Computed values

| crystal | space group | system | theory | result |
|---|---|---|---|---|
| cadmium zinc telluride (Cd₂ZnTe₃) | Cc, No. 9 | - | DFT-HSE06 | computed minimum direct band gap 1.76 eV; computed fundamental gap including spin–orbit effects 1.47 eV; computed direct gap Eg,dir with spin-orbit coupling included 1.47 eV |
| Cs₂TaAt₆ | I4/mmm, No. 139 | - | r2SCAN+rVV10 | n-type DOS effective mass 3.2 mₑ; 300 K effective density of conduction-band states NC 1.5e+20 cm^-3; energy offset of the next same-spin conduction band 0.00 eV; hole eff. mass 1.6 mₑ; density of states effective mass of holes 2.4 mₑ; effective density of states in the valence band at room temperature 9.3e+19 cm^-3 |
| Co4Ge5 | P-4c2 | - | DFT-r2SCAN | average net Bader charge per Co atom -0.18 e; average net Bader charge per Ge atom 0.15 e |
| ZrTaMo₂ intermetallic | Imm2, No. 44 | - | DFT-r2SCAN | electron occupation of the 4d subshell per zirconium atom 3.1; mean energy of the filled zirconium 4d states measured from the Fermi level -1.89 eV; electron occupation of the 5d subshell per tantalum atom 3.9; mean energy of the filled tantalum 5d states measured from the Fermi level -1.91 eV; electron occupation of the 4d subshell per molybdenum atom 5.3; mean energy of the filled molybdenum 4d states measured from the Fermi level -1.89 eV |
| SrZnIn | P63/mmc | - | DFT-r2SCAN | imaginary part of the interband dielectric function at 0.5 eV 20; imaginary part of the interband dielectric function at 0.75 eV 15; imaginary part of the interband dielectric function at 1 eV 23; imaginary part of the interband dielectric function at 1.25 eV 25; imaginary part of the interband dielectric function at 1.5 eV 20; imaginary part of the interband dielectric function at 2 eV 11 |
| Tl2SnSe3 | P-1 | - | PET-OMAD-S (machine-learned potential) | bulk modulus K 19 GPa |
| Ba3Zn2Al4 | C2/m | - | DFT-r2SCAN | barium 5d density of states at the Fermi energy per eV per barium atom 0.60; zinc 3d density of states at the Fermi energy per eV per zinc atom 0.007; aluminum 3p density of states at the Fermi energy per eV per aluminum atom 0.44 |
| Y4IrGa3 | Pmm2 | - | DFT-r2SCAN | CIE 1976 lightness 77; a* coordinate in CIELAB color space -3; b* 10; metric chroma C*ab 10 |
| MgY3Sc3Se8 | R-3m | neutral C interstitial, 30-atom cell, from the pure elements | PET-MAD-S 1.6 (machine-learned potential) | defect formation energy 2.30 eV |
| yttrium gallium silicide (Y₂Ga₃Si₂) | C2/m, No. 12 | - | DFT-r2SCAN | formation energy per atom -0.57 eV per atom |
| ordered Sr₀.₅Ca₀.₅NbO₃ | Pmn2₁, No. 31 | +2.25% [010] uniaxial strain | BEEF-vdW | average DOS within approximately ±0.4 eV of the Fermi level 0.319 states/eV per atom |
| SrPdAl₁₁ intermetallic | C2/m, No. 12 | - | DFT-r2SCAN | electron occupation of the 4d subshell per palladium atom 9.3; mean energy of the filled palladium 4d states measured from the Fermi level -4.57 eV; electron occupation of the 3p subshell per aluminum atom 2.2; mean energy of the filled aluminum 3p states measured from the Fermi level -4.17 eV |